DFT results

crystal & space group & case & functional & surface EA [eV] \\
\hline
(110)-oriented Mg$_2$PN$_3$ surface & #36 & top layer N, then MgPN, from the bulk band edges & HSE06 & 0.98 \\